Computed values

Fe6LiGe4 [R-3m] was studied in r2SCAN+DMFT at 600 K with a fixed double counting, paramagnetic, where its paramagnet's gap by DMFT equals 0.0 eV, its largest instantaneous local moment along one axis by DMFT equals 2.14 μB and its paramagnet's largest lasting local moment along one axis by DMFT equals 1.40 μB. Within r2SCAN+DMFT at 600 K with a fixed double counting, paramagnetic, SnV2Sc2Ge [I4mm] (double counting: fixed, bands: r2scan, kelvin: 600) is found to have a paramagnet's gap by DMFT of 0.0 eV, a mass enhancement by DMFT of 1.50, an electronic heat capacity coefficient γ by DMFT, per formula unit of 22.6 mJ/(mol K²), a paramagnet's largest lasting local moment along one axis by DMFT of 0.70 μB and a largest instantaneous local moment along one axis by DMFT of 2.02 μB.